Crystal & Symmetry & Method & Result \\
\hline
C₄H₁₄Br₄N₂Sn & P2₁/c & r2SCAN+rVV10 & distance to the convex hull 106 meV atom⁻¹; cohesive energy of the solid 3.66 eV per atom; density ρ 2.81 g/cm^3; formation enthalpy with spin-orbit coupling -0.358 eV per atom \\
GaAu₁₁La & C2/m & DFT-r2SCAN & plasma energy 4.40 eV; r.m.s. Fermi speed 6.95 ×10⁵ m/s; interconnect figure of merit ρλ 18.9 ×10⁻¹⁶ Ω m²; ħω_p,min 3.79 eV; maximum plasma frequency 4.88 eV; figure of merit ρλ along the optimal transport axis 16.1 ×10⁻¹⁶ Ω m² \\